Calculated properties

According to r2SCAN+rVV10, Sn4Te5 [P-3m1, no. 164] has an energy above hull (E_hull) of 0.0 meV per atom, a cohesive energy Ec of 3.19 eV atom⁻¹, a total DOS at the Fermi energy of 0.42 per eV per atom, a bare Sommerfeld coefficient of 8.91 mJ/(mol K²), a crystal density of 6.46 g cm⁻³ and a formation energy with SOC of -0.254 eV atom⁻¹.
At the DFT-r2SCAN level, AsFe2P [Pmc21, no. 26] shows an energy above hull (E_hull) of 50 meV per atom, a cohesive energy Ec of 4.13 eV atom⁻¹, a total DOS at the Fermi energy of 0.09 per eV per atom, a bare Sommerfeld coefficient of 0.84 mJ/(mol K²) and a crystal density of 7.14 g cm⁻³.